Compound; Functional; log10(τ_SRH) [s]
Li–O in 4 nm of Ga18In18N36; HSE06 multiphonon and radiative capture coefficients in Shockley-Read-Hall statistics; -8.74